Calculated properties

[r2SCAN] HfBe2 [P6/mmm]: M_tot per f.u. = 0.00 μB
[r2SCAN] cubic Pt3InH [Pm-3m, cubic]: magnetic moment = 0.00 μB per formula unit
[r²SCAN+U] La5NiRe3O16 [P-1]: magnetic moment = 0.00 μB per formula unit
[PBE] tetragonal lithium borohydride (LiBH4) [P42/nmc, tetragonal]: magnetic moment = 0.00 μB per formula unit
[PBE] orthorhombic perovskite potassium niobate: total spin moment = 0.00 μB/formula unit
[HSE06] CsGaF4 [I41/amd]: total magnetic moment = 0.00 μB/formula unit
[r²SCAN+U] Li2CuMnBr6 [P1] (remark: the magnetic order is undecided): total magnetization = 4.0 μB per formula unit
[r2SCAN] cubic MnFe2Si [Pm-3m, cubic] (remark: not the ground state; doubtful): total magnetic moment = 3.00 μB per formula unit
[r2SCAN] rhombohedral RhPt [R-3m, rhombohedral]: magnetic moment = 0.00 μB/formula unit
[r²SCAN+U+rVV10] orthorhombic K5MnCl8 [Cmmm, orthorhombic]: total magnetization = 4.00 μB per formula unit
[r2SCAN] hexagonal Y3Sc4Rh6B8 [P6/mmm, hexagonal]: magnetic moment = 0.00 μB/formula unit
[HSE06] orthorhombic Cd3Zn5O8 [Pmc21, orthorhombic]: total spin moment per formula unit = 0.00 μB